{"compound": "PtIr", "space_group": "Pmma", "method": "r2SCAN meta-GGA", "remark": "doubtful", "mean Fermi velocity [10⁵ m/s]": 3.229}
{"compound": "AgB", "space_group": "R-3m", "method": "r2SCAN meta-GGA", "remark": "doubtful", "mean Fermi velocity [10⁵ m/s]": 8.870}
{"compound": "Cu3Li", "space_group": "Pmm2", "system": "on the lattice of PdCu3", "method": "HISS", "remark": "doubtful", "mean Fermi velocity [10⁵ m/s]": 9.771}
{"compound": "AlZnTa2", "space_group": "I4/mmm", "system": "on the lattice of Ta2AuAl", "method": "SCAN", "remark": "doubtful", "mean Fermi velocity [10⁵ m/s]": 5.938}
{"compound": "AgCu", "space_group": "Pmma", "system": "on the lattice of AgAu", "method": "rSCAN", "remark": "doubtful", "mean Fermi velocity [10⁵ m/s]": 10.58}
{"compound": "RuLu2Ca", "space_group": "P4/mmm", "system": "on the lattice of CaY2Ru", "method": "r2SCAN meta-GGA", "remark": "doubtful", "mean Fermi velocity [10⁵ m/s]": 3.252}
{"compound": "LaIrZn", "space_group": "P-6m2", "method": "HSE06 hybrid DFT", "remark": "doubtful", "mean Fermi velocity [10⁵ m/s]": 4.607}
{"compound": "B2 InPd", "system": "+3% biaxial strain in the (111) plane", "method": "WC", "remark": "doubtful", "mean Fermi velocity [10⁵ m/s]": 9.443}
{"compound": "NiAs-type TiSb", "method": "r²SCAN+SOC", "remark": "doubtful", "mean Fermi velocity [10⁵ m/s]": 1.994}
{"compound": "B11 AgTi", "system": "+1.6% uniaxial strain along [110], other dimensions held", "method": "rev-vdW-DF2", "remark": "doubtful", "mean Fermi velocity [10⁵ m/s]": 3.474}
{"compound": "YLa2Sc", "space_group": "I-4m2", "method": "HISS", "mean Fermi velocity [10⁵ m/s]": 2.594}
{"compound": "Np", "space_group": "P4/nmm", "method": "r2SCAN meta-GGA", "remark": "doubtful", "mean Fermi velocity [10⁵ m/s]": 2.333}
{"compound": "Pd2CuIn", "space_group": "P4/mmm", "method": "MGGAC", "remark": "doubtful", "mean Fermi velocity [10⁵ m/s]": 6.196}
{"compound": "ordered Si0.5Sn0.5", "space_group": "R-3m", "system": "-1% uniaxial strain along [0001]", "method": "OFR2", "remark": "doubtful", "mean Fermi velocity [10⁵ m/s]": 4.353}
{"compound": "RuCrNb2", "space_group": "Fm-3m", "method": "r²SCAN-L", "remark": "doubtful", "mean Fermi velocity [10⁵ m/s]": 3.646}
{"compound": "NiAs-type ScTe", "system": "+3% uniaxial strain along [11-20]", "method": "optB86b-vdW", "remark": "doubtful", "mean Fermi velocity [10⁵ m/s]": 2.633}
{"compound": "InCuNi2", "space_group": "P4/mmm", "method": "DFT-LDA", "remark": "doubtful", "mean Fermi velocity [10⁵ m/s]": 4.240}
{"compound": "LaBr2", "space_group": "R3m", "system": "+1.2% biaxial strain in the (0001) plane", "method": "r²SCAN+D4", "mean Fermi velocity [10⁵ m/s]": 1.020, "energy relative to the unstrained cell [meV/atom]": 1.859, "mean in-plane stress, positive in tension [GPa]": 0.671}
{"compound": "SnAg", "space_group": "Cmcm", "method": "HSE06 hybrid DFT", "remark": "doubtful", "mean Fermi velocity [10⁵ m/s]": 10.66}
{"compound": "Ti", "space_group": "P6/mmm", "system": "+1% uniaxial strain along [0001]", "method": "TPSS", "mean Fermi velocity [10⁵ m/s]": 2.254, "energy relative to the unstrained cell [meV/atom]": 0.896, "uniaxial stress, positive in tension [GPa]": 2.418}